First-principles data

Calculations on the (3 1 -1) face of Zr4N3 (C2/m, #12) with r²SCAN (remark: on (31−1), next to Zr) yield a r²SCAN co-adsorption energy of adjacent H2O fragments of -2.69 eV.